Calculated properties

Formula & Symmetry & System & Functional & Remark & Result \\
\hline
monoclinic YP₅ & P2₁/m & n-type carriers & r2SCAN + spin-orbit coupling & The undoped crystal's own electrons and holes change the coefficient by 10 μV/K or more up to 10¹⁹ per cm³ at 600 K and up to 10¹⁹ at 900 K, and the second set's often at heavier doping and lower temperature too. Those values hang on the gap, and on giving electrons and holes the same relaxation time. r2SCAN usually makes a gap too narrow. HSE06 gives these bands a gap of 0.70 eV & Seebeck coefficient at 900 K (doping 1e+18 per cm³) -132 μV/K; Seebeck coefficient at 900 K (doping 1e+19 per cm³) -206 μV/K; Seebeck coefficient at 900 K (doping 1e+20 per cm³) -181 μV/K; Seebeck coefficient at 900 K (doping 1e+21 per cm³) -63 μV/K \\
RbSrCaO6I & R3 & at 2.5 GPa & HSE06 hybrid DFT & - & calculated smallest direct gap 5.176 eV \\
tetragonal Ti₃RhGa₂ & P4/mmm & - & r2SCAN meta-GGA & - & plasma frequency 3.23 eV; rms Fermi velocity 3.07 ×10⁵ m/s; resistivity times mean free path 15.7 ×10⁻¹⁶ Ω m²; lowest plasma frequency 3.21 eV; highest plasma frequency 3.25 eV; resistivity times mean free path along best axis 15.2 ×10⁻¹⁶ Ω m² \\
monoclinic ordered MgIn₂GeAs₀.₅P₃.₅ & Cm & - & HSE06 hybrid DFT & - & formation energy -0.35 eV per atom \\
tetragonal ScIrGaAl₄ & P4/mmm & - & r2SCAN meta-GGA & - & nearest neighbours (Ir–Al) 2.50 Å; nearest neighbours (Ga–Al) 2.89 Å; nearest neighbours (Sc–Al) 2.89 Å \\
HoCrTeO6 & P-31c & - & HSE06 hybrid DFT & 4f levels left out & calculated least direct gap 4.67 eV; calculated band gap with spin-orbit coupling 4.48 eV \\
orthorhombic Ca₃(BH₄)₃(BO₃) & Cmc2₁ & - & r2SCAN shifted to the HSE06 gap & - & refractive index at 589 nm (along a) 1.69; refractive index at 589 nm (along b) 1.67; refractive index at 589 nm (along c) 1.68 \\
ZrV2B2 & I4/mmm & - & LDA+SOC & doubtful: it includes the strain energy of another functional's geometry & formation energy -0.66 eV per atom \\
tetragonal Ti₂Ga₃ & P4/m & - & r2SCAN meta-GGA & - & vibrational free energy (50 K) 35 meV/atom; vibrational free energy (100 K) 32 meV/atom; vibrational free energy (200 K) 17 meV/atom; vibrational free energy (298 K) -9 meV/atom; vibrational free energy (600 K) -132 meV/atom; vibrational free energy (1000 K) -353 meV/atom \\
V₅Si₃(100) (I4/mcm) deposited on Cu(100) (Fm3̄m), coincidence cell 2 & - & - & r2SCAN+rVV10 & - & work of separation 3.61 J/m²; shortest distance across 2.34 Å; contact potential -0.758 eV \\
monoclinic KSbI₄ & C2/m & - & r2SCAN+rVV10 & - & shear modulus 6.7 GPa; Young's modulus 17.1 GPa; Poisson ratio 0.27; density 4.35 g/cm³; hydrostatic bulk modulus 12.3 GPa; universal anisotropy index 0.22 \\
BaGeN2 & Cmce & electrons & HSE06 + spin-orbit coupling & - & Seebeck coefficient at 600 K (doping 1e+18 per cm³) -454 μV/K; Seebeck coefficient at 600 K (doping 1e+19 per cm³) -261 μV/K; Seebeck coefficient at 600 K (doping 1e+20 per cm³) -112 μV/K; Seebeck coefficient at 600 K (doping 1e+21 per cm³) -84 μV/K \\
monoclinic K₂ThBr₆ & P2₁/c & - & r2SCAN+rVV10 & - & hole mass (at 11° from the normal to the ab plane) 3.0 m_e; hole mass (along b) 19 m_e; hole mass (at 11° from a) 32 m_e \\
β-GeSe₂ & - & selenium on the germanium site, site 4e at 0.16 0.5 0.3 & DD-RSH-CAM & - & transition level above valence band (+2/0) 1.05 eV; transition level below conduction band (+2/0) 2.20 eV; transition level above valence band (0/-1) 2.31 eV; transition level below conduction band (0/-1) 0.94 eV; transition level above valence band (-1/-2) 2.37 eV; transition level below conduction band (-1/-2) 0.88 eV \\
monoclinic TiV₃O₉ & Cc & - & r2SCAN+U and HSE06 & signs depend on the cell's orientation & piezoelectric stress coefficient (e31) -0.31 C/m²; piezoelectric stress coefficient (e32) -0.14 C/m²; piezoelectric stress coefficient (e33) 0.23 C/m²; piezoelectric stress coefficient (e35) 0.14 C/m² \\
rhombohedral Na₃Pu₃VS₈ & R3̄m & - & r2SCAN meta-GGA & - & volume 23.8 Å³ per atom \\
tetragonal SrReGe & P4/nmm & - & r2SCAN meta-GGA & - & density of states within about 0.2 eV of the Fermi level 0.899 states/eV per atom \\
MgCd2ZnSe4 & I-4 & - & r2SCAN + spin-orbit coupling & - & undoped Seebeck coefficient (a, 900 K) -677 μV/K; undoped Seebeck coefficient (c, 900 K) -668 μV/K \\
LaY3Cu4 & P4/mmm & - & r2SCAN meta-GGA & - & nearest neighbours (Y–Cu) 2.98 Å; nearest neighbours (La–Cu) 3.10 Å \\
cubic Ge₃N₄ & I4̄3d & - & r2SCAN meta-GGA & signs depend on the cell's orientation & second-harmonic coefficient (d14) 7.08 pm/V \\
orthorhombic Ti₆WZn₅ & Cmmm & - & r2SCAN meta-GGA & - & resistivity times mean free path along worst axis 46.3 ×10⁻¹⁶ Ω m² \\
Cu2HgGeSe2S2 & C2 & S on Se's site, in the growth that favours it most & r2SCAN with HSE06 band edges & - & formation energy with Fermi level in mid gap 0.09 eV \\
monoclinic BaNi₂Sn₂ & C2/m & - & r2SCAN meta-GGA & - & plasma frequency 3.89 eV; rms Fermi velocity 5.15 ×10⁵ m/s; resistivity times mean free path 17.6 ×10⁻¹⁶ Ω m²; lowest plasma frequency 3.30 eV; highest plasma frequency 4.68 eV; resistivity times mean free path along best axis 11.7 ×10⁻¹⁶ Ω m² \\
orthorhombic Y₂ScAl & Imm2 & - & r2SCAN meta-GGA & - & resistivity times mean free path along worst axis 25.9 ×10⁻¹⁶ Ω m² \\